A neutral Ga vacancy defect in tetragonal SnGaInZnN4 (P-421m) was studied in r2SCAN meta-GGA (remark: unsure), where its change of the net moment by a vacancy equals 0.00 μB.

A neutral Cu vacancy in Cu2HgSnTe2S2 (C2) was studied in r2SCAN meta-GGA, where its change of the net moment by a vacancy equals 0.00 μB.

A neutral O vacancy defect in ferroelectric lithium metaniobate (R3c) was studied in r2SCAN meta-GGA, where its change of the net moment by a vacancy equals 0.00 μB.